DFT results

We ran r2SCAN+rVV10 on La3As2P in #71 and found that its bulk/shear modulus ratio is 1.60, its longitudinal sound velocity is 4.86 km/s, its S-wave velocity VS is 2.83 km/s, its average sound velocity is 3.14 km/s, its T_Debye is 305 K and its minimum lattice thermal conductivity κ_min is 0.62 W/mK.

We ran r2SCAN on Zn2IrSr2 in #12 (remark: metallic, and in good metals electrons carry most of the heat) and found that its bulk/shear modulus ratio is 2.16, its longitudinal sound velocity is 3.27 km/s, its S-wave velocity VS is 1.75 km/s, its average sound velocity is 1.95 km/s, its T_Debye is 198 K and its minimum lattice thermal conductivity κ_min is 0.43 W/mK.

When SnSc2FeO6 in #1 is calculated with r2SCAN+U, the bulk/shear modulus ratio is 2.61, the longitudinal sound velocity is 7.26 km/s, the S-wave velocity VS is 3.66 km/s, the average sound velocity is 4.10 km/s, the T_Debye is 537 K and the minimum lattice thermal conductivity κ_min is 1.6 W/mK.

When CuPdLa in #187 is calculated with r2SCAN (remark: metallic, and in good metals electrons carry most of the heat), the bulk/shear modulus ratio is 5.29, the longitudinal sound velocity is 3.61 km/s, the S-wave velocity VS is 1.40 km/s, the average sound velocity is 1.59 km/s, the T_Debye is 170 K and the minimum lattice thermal conductivity κ_min is 0.46 W/mK.

When AlAu6MgBa2 in #166 is calculated with r2SCAN (remark: metallic, and in good metals electrons carry most of the heat), the bulk/shear modulus ratio is 3.85, the longitudinal sound velocity is 2.89 km/s, the S-wave velocity VS is 1.27 km/s, the average sound velocity is 1.43 km/s, the T_Debye is 146 K and the minimum lattice thermal conductivity κ_min is 0.35 W/mK.

When Ba2In6Sn in P-3m1 is calculated with r2SCAN (remark: metallic, and in good metals electrons carry most of the heat), the bulk/shear modulus ratio is 2.01, the longitudinal sound velocity is 3.11 km/s, the S-wave velocity VS is 1.70 km/s, the average sound velocity is 1.90 km/s, the T_Debye is 182 K and the minimum lattice thermal conductivity κ_min is 0.37 W/mK.

We ran r2SCAN on LaC8 in #191 (remark: metallic, and in good metals electrons carry most of the heat) and found that its bulk/shear modulus ratio is 1.73, its longitudinal sound velocity is 9.19 km/s, its S-wave velocity VS is 5.25 km/s, its average sound velocity is 5.83 km/s, its T_Debye is 774 K and its minimum lattice thermal conductivity κ_min is 2.2 W/mK.

We ran r2SCAN on In3CoY3Ge2 in #189 (remark: metallic, and in good metals electrons carry most of the heat) and found that its bulk/shear modulus ratio is 1.41, its longitudinal sound velocity is 4.76 km/s, its S-wave velocity VS is 2.88 km/s, its average sound velocity is 3.18 km/s, its T_Debye is 340 K and its minimum lattice thermal conductivity κ_min is 0.76 W/mK.

When Ga5AgTe8 in #111 is calculated with r2SCAN+rVV10, the bulk/shear modulus ratio is 1.95, the longitudinal sound velocity is 3.24 km/s, the S-wave velocity VS is 1.79 km/s, the average sound velocity is 1.99 km/s, the T_Debye is 190 K and the minimum lattice thermal conductivity κ_min is 0.39 W/mK.

When V2Fe2Co2GaAl in P-4m2 is calculated with r2SCAN (remark: metallic, and in good metals electrons carry most of the heat), the bulk/shear modulus ratio is 1.55, the longitudinal sound velocity is 6.71 km/s, the S-wave velocity VS is 3.95 km/s, the average sound velocity is 4.38 km/s, the T_Debye is 572 K and the minimum lattice thermal conductivity κ_min is 1.6 W/mK.

We ran r2SCAN on ordered Pd3In0.5Ga0.5 in #123 (remark: metallic, and in good metals electrons carry most of the heat) and found that its bulk/shear modulus ratio is 4.62, its longitudinal sound velocity is 4.40 km/s, its S-wave velocity VS is 1.81 km/s, its average sound velocity is 2.04 km/s, its T_Debye is 245 K and its minimum lattice thermal conductivity κ_min is 0.72 W/mK.

When Ga2S3 in #178 is calculated with r2SCAN, the bulk/shear modulus ratio is 1.56, the longitudinal sound velocity is 4.53 km/s, the S-wave velocity VS is 2.66 km/s, the average sound velocity is 2.95 km/s, the T_Debye is 313 K and the minimum lattice thermal conductivity κ_min is 0.70 W/mK.

When Fe5Ni in Cmmm is calculated with r2SCAN (remark: metallic, and in good metals electrons carry most of the heat), the bulk/shear modulus ratio is 2.38, the longitudinal sound velocity is 5.99 km/s, the S-wave velocity VS is 3.11 km/s, the average sound velocity is 3.48 km/s, the T_Debye is 457 K and the minimum lattice thermal conductivity κ_min is 1.3 W/mK.

We ran r2SCAN on Zn2SiO5 in Imm2 and found that its bulk/shear modulus ratio is 3.20, its longitudinal sound velocity is 6.29 km/s, its S-wave velocity VS is 2.95 km/s, its average sound velocity is 3.32 km/s, its T_Debye is 415 K and its minimum lattice thermal conductivity κ_min is 1.2 W/mK.

When RuLaPN in #129 is calculated with r2SCAN (remark: metallic, and in good metals electrons carry most of the heat), the bulk/shear modulus ratio is 1.81, the longitudinal sound velocity is 6.44 km/s, the S-wave velocity VS is 3.63 km/s, the average sound velocity is 4.04 km/s, the T_Debye is 478 K and the minimum lattice thermal conductivity κ_min is 1.2 W/mK.

When NaC10NF14 in #2 is calculated with r2SCAN+rVV10, the bulk/shear modulus ratio is 2.90, the longitudinal sound velocity is 3.10 km/s, the S-wave velocity VS is 1.51 km/s, the average sound velocity is 1.69 km/s, the T_Debye is 225 K and the minimum lattice thermal conductivity κ_min is 0.68 W/mK.